First-principles data

When YPoI [Pmmn] is calculated with r²SCAN+rVV10, the principal component of the electric field gradient at the yttrium site is 2.81 ×10²¹ V/m², the (Vxx − Vyy)/Vzz at the Y site is 0.18, the principal component of the electric field gradient at the polonium site is 7.47 ×10²¹ V/m², the (Vxx − Vyy)/Vzz at the Po site is 0.63, the principal component of the electric field gradient at the iodine site is -16.0 ×10²¹ V/m² and the (Vxx − Vyy)/Vzz at the I site is 0.19.

When strontium copper antimonide (SrCu₂Sb₂) [P4/nmm] is calculated with r2SCAN, the principal component of the electric field gradient at the strontium site is 1.86 ×10²¹ V/m², the (Vxx − Vyy)/Vzz at the Sr site is 0.00, the size of the Sr NMR quadrupolar coupling CQ is 13.7 MHz and the position of the highest-frequency peak in the strontium NQR spectrum is 2.29 MHz.

When HfS3 [Cmcm] is calculated with r²SCAN+rVV10, the principal component of the electric field gradient at the hafnium site is -2.52 ×10²¹ V/m², the (Vxx − Vyy)/Vzz at the Hf site is 0.27, the size of the Hf NMR quadrupolar coupling CQ is 205 MHz and the position of the highest-frequency peak in the hafnium NQR spectrum is 43.6 MHz.

When K3Mg2CdH9 [P-3m1] is calculated with r2SCAN, the principal component of the electric field gradient at the magnesium site is 0.031 ×10²¹ V/m², the (Vxx − Vyy)/Vzz at the Mg site is 0.00, the size of the Mg NMR quadrupolar coupling CQ is 0.151 MHz, the position of the highest-frequency peak in the magnesium NQR spectrum is 0.045 MHz, the principal component of the electric field gradient at the cadmium site is -0.37 ×10²¹ V/m² and the (Vxx − Vyy)/Vzz at the Cd site is 0.00.

When ZnICl [Cmmm] is calculated with r²SCAN+rVV10, the principal component of the electric field gradient at the zinc site is -1.67 ×10²¹ V/m², the (Vxx − Vyy)/Vzz at the Zn site is 0.64, the size of the Zn NMR quadrupolar coupling CQ is 4.93 MHz, the position of the highest-frequency peak in the zinc NQR spectrum is 1.39 MHz, the principal component of the electric field gradient at the iodine site is -41.0 ×10²¹ V/m² and the (Vxx − Vyy)/Vzz at the I site is 0.60.

When gadolinium bismuth oxide (GdBiO₃) [Cm] is calculated with r2SCAN, the principal component of the electric field gradient at the gadolinium site is 17.5 ×10²¹ V/m², the (Vxx − Vyy)/Vzz at the Gd site is 0.53, the size of the Gd NMR quadrupolar coupling CQ is 537 MHz and the position of the highest-frequency peak in the gadolinium NQR spectrum is 281 MHz.

When intermetallic CaHfPt [P4/nmm] is calculated with r2SCAN, the principal component of the electric field gradient at the calcium site is -1.60 ×10²¹ V/m², the (Vxx − Vyy)/Vzz at the Ca site is 0.00, the size of the Ca NMR quadrupolar coupling CQ is 1.58 MHz, the position of the highest-frequency peak in the calcium NQR spectrum is 0.338 MHz and the (Vxx − Vyy)/Vzz at the Hf site is 0.00.

When intermetallic BaMgInSn₂ [I4̄m2] is calculated with r2SCAN, the principal component of the electric field gradient at the barium site is 4.36 ×10²¹ V/m², the (Vxx − Vyy)/Vzz at the Ba site is 0.00, the size of the Ba NMR quadrupolar coupling CQ is 24.9 MHz, the position of the highest-frequency peak in the barium NQR spectrum is 12.4 MHz, the principal component of the electric field gradient at the magnesium site is -0.44 ×10²¹ V/m² and the (Vxx − Vyy)/Vzz at the Mg site is 0.00.

When Zn₃AsBr₃ [Pm] is calculated with r²SCAN+rVV10, the principal component of the electric field gradient at the arsenic site is -4.28 ×10²¹ V/m², the (Vxx − Vyy)/Vzz at the As site is 0.64, the size of the As NMR quadrupolar coupling CQ is 32.2 MHz and the position of the highest-frequency peak in the arsenic NQR spectrum is 17.2 MHz.

When La4Pb3 [I-43d] is calculated with r2SCAN, the principal component of the electric field gradient at the lanthanum site is -4.26 ×10²¹ V/m², the (Vxx − Vyy)/Vzz at the La site is 0.00, the size of the La NMR quadrupolar coupling CQ is 21.2 MHz, the position of the highest-frequency peak in the lanthanum NQR spectrum is 4.54 MHz, the principal component of the electric field gradient at the lead site is 13.7 ×10²¹ V/m² and the (Vxx − Vyy)/Vzz at the Pb site is 0.00.

When RbNiCoCl6 [P312] is calculated with r²SCAN+U+rVV10, the principal component of the electric field gradient at the rubidium site is -4.85 ×10²¹ V/m², the (Vxx − Vyy)/Vzz at the Rb site is 0.00, the size of the Rb NMR quadrupolar coupling CQ is 15.7 MHz, the position of the highest-frequency peak in the rubidium NQR spectrum is 7.83 MHz, the principal component of the electric field gradient at the nickel site is 0.46 ×10²¹ V/m² and the (Vxx − Vyy)/Vzz at the Ni site is 0.00.

When Sr₃Ni₆Si₂P₄ [Immm] is calculated with r2SCAN, the principal component of the electric field gradient at the silicon site is 0.80 ×10²¹ V/m², the (Vxx − Vyy)/Vzz at the Si site is 0.96, the principal component of the electric field gradient at the phosphorus site is 2.74 ×10²¹ V/m² and the (Vxx − Vyy)/Vzz at the P site is 0.04.